Simulation summary

DFT (PBEsol) run on SrNi2Sb2 [P-3m1] finished: density = 6.541 g/cm^3, mean nearest-neighbour (NN) spacing = 2.637 Å, unit-cell parameter a = 4.259 Å, unit cell dimension c = 7.250 Å, mean Ni-site bond distance (CN = 7) = 2.806 Å
DFT (PBEsol) run on NbWRu2Ni2 [Imm2] finished: V/N = 14 Å^3/atom
r2SCAN+rVV10 run on Tl2Pm2US6 [C2/m] (remark: 4f levels left out) finished: calculated smallest direct gap = 0.84 eV
r2SCAN+rVV10 run on ordered Mg0.25Cd0.75Te [Amm2] finished: bulk elastic modulus = 42 GPa
HSE06 hybrid DFT run on Cu2CoO4 [Fd-3m] finished: calculated bandgap energy = 1.1 eV
HSE06 hybrid DFT run on C12H8CuN2O4 [Cc] finished: largest sphere-integrated Cu moment magnitude = 0.74 μB
r2SCAN+SOC run on WCo2 [P63/mmc] finished: orbital magnetic moment of tungsten with spins along the a axis = -0.030 μB
HSE06 hybrid DFT run on Ga2AlB3N2P4 [Cm] finished: lowest zone-centre optic mode frequency (negative when imaginary) = 97.43 cm-1
DFT (PBEsol) run on MgSn2S3 [P-3m1] (remark: without LO-TO splitting) finished: ω_max(Γ) = 272 cm-1
r2SCAN meta-GGA run on RuPdAl2 [P4/mmm] finished: heat of formation = -0.9 eV/atom
HSE06+SOC run on cubic LaAlO3 [Pm-3m], electrons finished: thermopower at 300 K for a doping level of 1e+18 cm⁻³ = -453 μV/K, thermopower at 300 K for a doping level of 1e+19 cm⁻³ = -259 μV/K, thermopower at 300 K for a doping level of 1e+20 cm⁻³ = -96 μV/K, thermopower at 300 K for a doping level of 1e+21 cm⁻³ = -23 μV/K
HSE06 hybrid DFT run on Cu0.35Ag0.65GaTe2 [I-42d], randomly mixed alloy finished: calculated band-gap energy (incl. SOC) = 1.07 eV, calculated band gap bowing parameter = 0.21 eV
r2SCAN meta-GGA run on CaLa2HfO6 [P21/c] finished: me*[010] = 2.1 mₑ, electron effective mass at 12° from the normal to the ab plane = 2.6 mₑ, effective mass mn* for electrons 12° away from the a axis = 8.2 mₑ
r2SCAN meta-GGA run on BaSr3Pb2 [Pmc21] finished: shortest Sr–Pb bond length = 3.34 Å, shortest Ba–Pb bond length = 3.60 Å
PBEsol+D3(BJ) run on MgZnCd5Te7 [Cm], at 2 GPa finished: calculated minimum direct band gap = 1.072 eV
DFT-LDA run on ordered MgBr0.5I1.5 [Pm], +1.5% uniaxial deformation along [010] finished: lowest zone-centre optic mode frequency (negative when imaginary) = 64.66 cm-1
r2SCAN meta-GGA run on hexagonal yttrium indium oxide [P63cm] finished: heat of formation = -2.9 eV/atom
r2SCAN meta-GGA run on KTlBe2F8 [C2/m] finished: r2SCAN-calculated gap in the absence of spin-orbit effects = 3.69 eV
r2SCAN meta-GGA run on Ca2PtIrO6 [C2/m] finished: effective mass of holes at 2° to the ab-plane normal = 1.4 mₑ, effective hole mass parallel to b = 1.6 mₑ
r2SCAN meta-GGA run on FrPbF3 [R3c] finished: shortest Pb–F bond length = 2.34 Å, shortest Fr–F bond length = 3.21 Å
HSE06 hybrid DFT run on Mn(C4H4N2)2(SeCN)2 [C2/m] finished: calculated smallest direct gap = 2.51 eV
r2SCAN+rVV10 run on HfSBr [Pmmn] finished: width of the transparency window above the lowest plasmon = 0.38 eV, hyperbolic window width ΔE = 2.10 eV, C*ab = 25, L* = 65, a* (CIE 1976 L*a*b*) = 1, CIELAB b* = 25
CCSD(T) embedded in RPA+ run on HfO2, Hf migration by the vacancy mechanism, monoclinic, charge -4 (remark: not checked against measurements) finished: energy barrier of the second-shortest elementary jump (3.42 Å) = 3.21 eV
r2SCAN meta-GGA run on Y8RuAg2 [C2/m] finished: maximum ρλ over the transport axes = 49.5 ×10⁻¹⁶ Ω m², transport spin polarization = 11 %